Simulation summary

[r²SCAN] TlRb3O3 [P2_1/c, no. 14]: electron DOS effective mass = 0.48 mₑ, CB effective density of states at room temperature = 8.4e+18 per cm³, energy separation to the next conduction band = 0.80 eV, hole effective mass = 35 mₑ, hole DOS effective mass = 21 mₑ, valence band effective density of states Nv at room temperature = 2.4e+21 per cm³